Q: What does HISS give for a neutral Pt vacancy (next to 4 Pt and 4 Zn) in La2Pt5Zn5 (Pmmm) (supercell of 24 atoms)?
A: The near-Fermi-level density of states (DOS, window half-width ≈ 0.4 eV) is 0.348 states/eV per atom.

Task: estimate the HISS result for In5GaS8 (I-4) (at 8 GPa).
Answer: near-Fermi-level density of states (DOS, window half-width ≈ 0.4 eV) 0.076 states/eV per atom

Q: What does PBEsol give for Ti2VC2Si (P3m1)?
A: The near-Fermi-level density of states (DOS, window half-width ≈ 0.4 eV) is 0.352 states/eV per atom, the shear modulus (VRH average) is 152.0 GPa, the VRH-averaged elastic modulus E is 367.6 GPa, the elastic stiffness coefficient c11 is 387.6 GPa, the elastic stiffness coefficient c12 is 105.6 GPa and the elastic stiffness coefficient c13 is 132.0 GPa.

Q: What does rev-vdW-DF2 give for HfZrS2Te2 (C2/m)?
A: The near-Fermi-level density of states (DOS, window half-width ≈ 0.4 eV) is 0.325 states/eV per atom.

Q: What does r2SCAN give for ZrAg5 (P4/mmm)?
A: The near-Fermi-level density of states (DOS, window half-width ≈ 0.4 eV) is 0.477 states/eV per atom.

Q: What does HSE06 give for a Zn atom occupying a Pt lattice site (next to 12 Pt) in Pt7Cu (Fm-3m) (site fraction 1/28)?
A: The near-Fermi-level density of states (DOS, window half-width ≈ 0.4 eV) is 0.747 states/eV per atom.

Task: estimate the HSE03 result for TaMo5 (P2/m).
Answer: near-Fermi-level density of states (DOS, window half-width ≈ 0.4 eV) 0.425 states/eV per atom

Task: estimate the HSE06 result for a neutral Gd vacancy in GdPd2O4 (I41/a) (28-atom cell).
Answer: near-Fermi-level density of states (DOS, window half-width ≈ 0.4 eV) 0.119 states/eV per atom, spin polarization around the Fermi energy 48.49 %, total spin magnetic moment of the cell 16 Bohr magnetons and maximum spin magnetic moment on a single atom 6.937 Bohr magnetons

Task: estimate the PBEsol result for epsilon-FeSi-type NiSi.
Answer: near-Fermi-level density of states (DOS, window half-width ≈ 0.4 eV) 0.359 states/eV per atom

Q: What does TM give for Co6HfTiNbSi6 (Fmm2)?
A: The near-Fermi-level density of states (DOS, window half-width ≈ 0.4 eV) is 0.539 states/eV per atom.

Q: What does HSE06 give for BaPdRhGe2 (I-4m2)?
A: The near-Fermi-level density of states (DOS, window half-width ≈ 0.4 eV) is 0.490 states/eV per atom.

Q: What does r²SCAN+D3(BJ)-ATM give for a neutral Sc vacancy in Sc2PdGa3 (P63/mmc) (supercell of 36 atoms)?
A: The near-Fermi-level density of states (DOS, window half-width ≈ 0.4 eV) is 0.658 states/eV per atom.